We ran r2SCAN meta-GGA on Pd4Au3 (Immm) and found that its magnetization M is 0.00 Bohr magnetons per atom.